[DFT-r2SCAN] hexagonal VGe₂ (P6₂22): vibrational entropy (50 K) = 4.5 J/(mol K), vibrational entropy (100 K) = 22.8 J/(mol K), vibrational entropy (200 K) = 60.0 J/(mol K), vibrational entropy (298 K) = 86.7 J/(mol K), vibrational entropy (600 K) = 136.8 J/(mol K), vibrational entropy (1000 K) = 174.6 J/(mol K)
[DFT-r2SCAN] monoclinic Ba₂Sb₂O₅ (P2₁/c): vibrational entropy (50 K) = 35.1 J/(mol K), vibrational entropy (100 K) = 96.3 J/(mol K), vibrational entropy (200 K) = 196.2 J/(mol K), vibrational entropy (298 K) = 269.1 J/(mol K), vibrational entropy (600 K) = 413.1 J/(mol K), vibrational entropy (1000 K) = 523.8 J/(mol K)
[r2SCAN+rVV10] monoclinic C₅H₁₀N₂O (Cc): vibrational entropy (50 K) = 25 J/(mol K), vibrational entropy (100 K) = 63 J/(mol K), vibrational entropy (200 K) = 128 J/(mol K), vibrational entropy (298 K) = 182 J/(mol K), vibrational entropy (600 K) = 326 J/(mol K), vibrational entropy (1000 K) = 477 J/(mol K)
[r2SCAN+rVV10] trigonal RbKCd₂P₂ (P3̄m1): vibrational entropy (50 K) = 40.2 J/(mol K), vibrational entropy (100 K) = 102.0 J/(mol K), vibrational entropy (200 K) = 187.2 J/(mol K), vibrational entropy (298 K) = 242.4 J/(mol K), vibrational entropy (600 K) = 344.4 J/(mol K), vibrational entropy (1000 K) = 420.0 J/(mol K)
[r2SCAN+rVV10] cubic Ag₃TaS₄ (P4̄3m): vibrational entropy (50 K) = 60.8 J/(mol K), vibrational entropy (100 K) = 126.4 J/(mol K), vibrational entropy (200 K) = 226.4 J/(mol K), vibrational entropy (298 K) = 296.0 J/(mol K), vibrational entropy (600 K) = 428.8 J/(mol K), vibrational entropy (1000 K) = 529.6 J/(mol K)
[r2SCAN+rVV10] cubic Cs₂Pb₂O₃ (I2₁3): vibrational entropy (50 K) = 51.8 J/(mol K), vibrational entropy (100 K) = 119.0 J/(mol K), vibrational entropy (200 K) = 211.4 J/(mol K), vibrational entropy (298 K) = 273.0 J/(mol K), vibrational entropy (600 K) = 389.2 J/(mol K), vibrational entropy (1000 K) = 476.7 J/(mol K)
[r2SCAN+rVV10] Ba2TeSe5 (Cm): vibrational entropy (50 K) = 70.4 J/(mol K), vibrational entropy (100 K) = 164.8 J/(mol K), vibrational entropy (200 K) = 288.0 J/(mol K), vibrational entropy (298 K) = 364.8 J/(mol K), vibrational entropy (600 K) = 501.6 J/(mol K), vibrational entropy (1000 K) = 603.2 J/(mol K)
[DFT-r2SCAN] cubic PdGe₂ (Fm3̄m): vibrational entropy (50 K) = 18.9 J/(mol K), vibrational entropy (100 K) = 48.9 J/(mol K), vibrational entropy (200 K) = 92.7 J/(mol K), vibrational entropy (298 K) = 121.2 J/(mol K), vibrational entropy (600 K) = 172.5 J/(mol K), vibrational entropy (1000 K) = 210.3 J/(mol K)
[r2SCAN+U] inverse spinel NiFe₂O₄ (Imma): vibrational entropy (50 K) = 4.2 J/(mol K), vibrational entropy (100 K) = 21.7 J/(mol K), vibrational entropy (200 K) = 72.8 J/(mol K), vibrational entropy (298 K) = 120.4 J/(mol K), vibrational entropy (600 K) = 225.4 J/(mol K), vibrational entropy (1000 K) = 310.8 J/(mol K) [lab value: NiFe2O4 (Fd-3m): standard entropy = 126 J/(mol K) (298 K)]
[DFT-r2SCAN] NaCl-type MnN: vibrational entropy (50 K) = 0.8 J/(mol K), vibrational entropy (100 K) = 6.2 J/(mol K), vibrational entropy (200 K) = 22.4 J/(mol K), vibrational entropy (298 K) = 37.2 J/(mol K), vibrational entropy (600 K) = 68.2 J/(mol K), vibrational entropy (1000 K) = 92.8 J/(mol K)
[DFT-r2SCAN] Cu11V6O26 (P-1): vibrational entropy (50 K) = 56 J/(mol K), vibrational entropy (100 K) = 219 J/(mol K), vibrational entropy (200 K) = 563 J/(mol K), vibrational entropy (298 K) = 860 J/(mol K), vibrational entropy (600 K) = 1496 J/(mol K), vibrational entropy (1000 K) = 2012 J/(mol K)
[r2SCAN+U] orthorhombic Ni₅SnO₄(BO₃)₂ (Pnma): vibrational entropy (50 K) = 9 J/(mol K), vibrational entropy (100 K) = 54 J/(mol K), vibrational entropy (200 K) = 175 J/(mol K), vibrational entropy (298 K) = 284 J/(mol K), vibrational entropy (600 K) = 535 J/(mol K), vibrational entropy (1000 K) = 747 J/(mol K)
[DFT-r2SCAN] α-MnAs: vibrational entropy (50 K) = 5.8 J/(mol K), vibrational entropy (100 K) = 21.6 J/(mol K), vibrational entropy (200 K) = 48.6 J/(mol K), vibrational entropy (298 K) = 67.0 J/(mol K), vibrational entropy (600 K) = 100.8 J/(mol K), vibrational entropy (1000 K) = 126.0 J/(mol K) [lab value: standard entropy = 77.1 J/(mol K) (hexagonal, 298 K)]
[r2SCAN+rVV10] orthorhombic BaSrMgSbAs (Cmc2₁): vibrational entropy (50 K) = 30.0 J/(mol K), vibrational entropy (100 K) = 82.5 J/(mol K), vibrational entropy (200 K) = 156.0 J/(mol K), vibrational entropy (298 K) = 203.0 J/(mol K), vibrational entropy (600 K) = 288.5 J/(mol K), vibrational entropy (1000 K) = 352.0 J/(mol K)
[DFT-r2SCAN] tetragonal Na₂YbGeO₄ (I4̄2m): vibrational entropy (50 K) = 17.6 J/(mol K), vibrational entropy (100 K) = 54.4 J/(mol K), vibrational entropy (200 K) = 128.0 J/(mol K), vibrational entropy (298 K) = 187.2 J/(mol K), vibrational entropy (600 K) = 311.2 J/(mol K), vibrational entropy (1000 K) = 409.6 J/(mol K)
[DFT-r2SCAN] HfF4 (P21/c): vibrational entropy (50 K) = 6.0 J/(mol K), vibrational entropy (100 K) = 25.0 J/(mol K), vibrational entropy (200 K) = 69.5 J/(mol K), vibrational entropy (298 K) = 107.0 J/(mol K), vibrational entropy (600 K) = 185.5 J/(mol K), vibrational entropy (1000 K) = 247.0 J/(mol K) [lab value: HfF4 (monoclinic, C2/c): standard entropy = 27 cal/(mol K) (298 K)]